Calculated properties

[r²SCAN] palladium zinc phosphide (Pd7ZnP2) [I4/mmm, tetragonal]: spectral width of the hyperbolic regime = 0.00 eV, mean imaginary part of the interband dielectric function from 800 to 2500 nm = 31